Calculated properties

Calculations on Ca3Sc2O7 (I4/mmm) with SCAN+rVV10 yield a cell volume of 324.3 Å³, a number of atoms in the cell of 24 and a volume per atom of 13.51 Å³.